DFT results

Compound & Symmetry & Method & μ_spin(Ce) [μB] \\
\hline
PtCe & Cmcm & r²SCAN+D3 & 0.91 \\